Formula & Symmetry & System & Theory & Remark & Result \\
\hline
Zr4InC2Sb & P-6m2, No. 187 & - & r²SCAN & - & zz component of the Sb electric-field-gradient tensor in its principal axis system -23.4 ×10²¹ V/m²; asymmetry parameter of the electric field gradient at Sb 0.00; size of the Sb NMR quadrupolar coupling C_Q 307 MHz; maximum antimony nuclear quadrupole resonance (NQR) frequency 92.0 MHz \\
Rh3Pt5 & P4/mmm & - & r²SCAN + spin-orbit coupling & - & MAE density 1.70 MJ/m³; magnetocrystalline anisotropy energy 0.42 meV per magnetic atom; magnetic anisotropy field H_K 20 T; magnetic hardness parameter √(K/(μ₀M_s²)) 6.89; theoretical (BH)_max 9 kJ/m³; spin-only magnetisation 0.21 T \\
LiFe3O2Cl6 & P-3m1 & - & r²SCAN+U+rVV10 & - & magnetic moment per atom 0.00 μB per atom \\
K3ZnIn3Br8 & R-3m & - & r²SCAN+rVV10 & - & zz component of the K electric-field-gradient tensor in its principal axis system 1.32 ×10²¹ V/m²; asymmetry parameter of the electric field gradient at K 0.53; size of the K NMR quadrupolar coupling C_Q 1.93 MHz; maximum potassium nuclear quadrupole resonance (NQR) frequency 1.01 MHz; zz component of the Zn electric-field-gradient tensor in its principal axis system -0.121 ×10²¹ V/m²; asymmetry parameter of the electric field gradient at Zn 0.00 \\
Fe4N3 & I4/mmm & spins alternating (100) planes & r²SCAN & doubtful: it includes the strain energy of another functional's geometry & total energy with respect to the ferromagnetically initialised solution 59.59 meV per Fe atom \\
InPSe3S & P1, No. 1 & at T = 600 K & r²SCAN+rVV10 & - & lattice thermal conductivity 1.1 W/m-K; isotopically pure lattice thermal conductivity 1.1 W/m-K; lattice thermal conductivity at a crystallite size of 100 nm 0.84 W/m-K; phonon thermal diffusivity 0.71 mm²/s; heat capacity at constant volume (C_v) 1.50 MJ/(m³ K); anharmonic linewidth/frequency (heat-capacity-weighted, %) 3.6 \\
Ag2BeGeO4 & I-4 & - & r²SCAN & - & clamped-ion dielectric permittivity ε(∞) 4.34; vibrational part of the static dielectric constant 6.06; refractive index 2.08; optical birefringence 0.036; below-gap reflectance 0.123; electronic polarizability 11.8 Å³ per formula unit \\
Y3In2Ga3O12 & Ia-3d, No. 230 & - & r²SCAN & - & calculated Kane energy at the minimum direct band gap 0.00 eV \\
Zn3FeO4 & Amm2, No. 38 & - & HSE & - & calculated energy band gap 0.56 eV \\
C4H5N3BrCl & P-1 & - & r²SCAN+rVV10 & - & effective mass of electrons 5.80 m₀ \\
C30H30N2O16Tm2 & P-1 & - & r²SCAN+rVV10 shifted to the HSE06 gap & - & n(589 nm) at 48° from c 1.72; n(589 nm) at 7° from the a axis 1.77; RI at 589 nm (vibration direction 16° from b) 1.79 \\
Ca5Ag4Sn & P4/mmm, No. 123 & - & r²SCAN & - & average Bader volume of Ca 15.1 Å³; average Bader volume of Ag 34.9 Å³; average Bader volume of Sn 41.4 Å³ \\